First-principles data

Formula & Space group & Functional & Result \\
\hline
K2BrI & R-3m, #166 & r²SCAN & unit cell volume (hexagonal axes) 482.3 Å³; number of formula units Z 3 \\
CaMnCmTiO6 & Pc, #7 & r2SCAN+U & conventional cell volume (20 atoms) 230.6 Å³; volume per atom 11.53 Å³ \\